tetragonal InGaSbAlAs₄ (I4̄) by r²SCAN => cell volume V (16 atoms) 431.2 Å³
ScMoFe (Imma) by PBEsol => cell volume V 185.0 Å³, number of atoms in the cell 12
ThTiB4 (Cmmm) by PBEsol => cell volume V 267.9 Å³, number of formula units Z 4
trigonal Ti₂SiGe₃ (P3m1) by PBEsol => cell volume V (6 atoms) 114.0 Å³
trigonal Ge₂SiC (P3m1) by r²SCAN => cell volume V (8 atoms) 142.7 Å³, volume per atom 17.83 Å³
orthorhombic AlB₂Sb₃ (Amm2) by rVV10 => cell volume V (24 atoms) 639.0 Å³
RuNbI6 (F222) by r2SCAN+rVV10 => cell volume V (64 atoms) 2154 Å³, volume per atom 33.66 Å³
trigonal SnSi₇C₈ (P3m1) by r²SCAN => cell volume V 176.0 Å³, number of formula units Z 1
beta-strontium cyanamide (R3̄m) by r2SCAN+rVV10 => cell volume V (hexagonal axes, Z = 3) 203.6 Å³
TlSe-type thallium indium disulfide by PET-MAD-S 1.6 (machine-learned potential) => cell volume V (Z = 4) 418.4 Å³
Rh3CrAs4 (Pm) by PET-OMat-S (machine-learned potential) => cell volume V (Z = 1) 125.8 Å³, volume per atom 15.73 Å³
trigonal Cs₂Al(NO₃)₅ (P3₁21) by r²SCAN => cell volume V (Z = 3) 1054 Å³
cubic HfTi₂H₄ (Fd3̄m) by r²SCAN => cell volume V (56 atoms) 523.6 Å³, volume per atom 9.350 Å³
orthorhombic InAlGaAs₃ (C222₁) by PBEsol => cell volume V 586.8 Å³, number of formula units Z 4, volume per atom 24.45 Å³
orthorhombic Au₃InSb₂ (Cmcm) by CHGNet 0.3.0 (machine-learned potential) => cell volume V (Z = 4) 573.6 Å³, volume per atom 23.90 Å³
cubic NaSr₁₅Co₈Nb₈O₄₈ (F4̄3m) by r2SCAN+U => cell volume V (Z = 4) 3734 Å³, volume per atom 11.67 Å³
tetragonal SrSnO3 (I4/mcm) by HSE06 => cell volume V 263.6 Å³, number of atoms in the cell 20
SrPbS2 (P4/mmm) by r²SCAN => cell volume V 108.4 Å³, number of atoms in the cell 4, volume per atom 27.10 Å³
τ-Co₂₀Al₃B₆ by r²SCAN => cell volume V 1124 Å³, number of formula units Z 4, volume per atom 9.690 Å³
monoclinic AuSe₂ (P2₁/m) by r2SCAN+rVV10 => cell volume V 274.3 Å³, number of formula units Z 4
tetragonal CaPd₂As₂ (I4/mmm) by MACE-MPA-0 (machine-learned potential) => cell volume V 193.9 Å³, number of formula units Z 2
MnP-type ZrTe (Pnma) by optB86b-vdW => cell volume V 194.7 Å³, number of formula units Z 4, volume per atom 24.34 Å³
cubic potassium tantalate by r²SCAN => cell volume V 63.55 Å³, number of atoms in the cell 5
D022 titanium trialuminide by r2SCAN+rVV10 => cell volume V 124.6 Å³, number of atoms in the cell 8
monoclinic Sc₂IrCuAl₄ (Pm) by SevenNet-l3i5 (machine-learned potential) => cell volume V 134.8 Å³, number of atoms in the cell 8
tetragonal HfTi₃ (P4/mmm) by OFR2 => cell volume V 72.87 Å³, number of formula units Z 1, volume per atom 18.22 Å³
rhombohedral CdHg₂Zn₂Se₅ (R3m) by PBEsol => cell volume V (hexagonal axes) 780.6 Å³, number of formula units Z 3
Sn2S3Se (Imm2) by PBEsol => cell volume V 572.8 Å³, number of formula units Z 4
trigonal TiReS₃Te (P3m1) by PBE+D3(BJ) => cell volume V 117.9 Å³, number of atoms in the cell 6
Hg5W3S6 (P31m) by r2SCAN+rVV10 => cell volume V (Z = 1) 311.6 Å³
orthorhombic potassium peroxide (Cmce) by SCAN => cell volume V 296.8 Å³, number of formula units Z 4
PtNi4Al5 (P4/m) by PET-OMat-S (machine-learned potential) => cell volume V (Z = 1) 125.8 Å³, volume per atom 12.58 Å³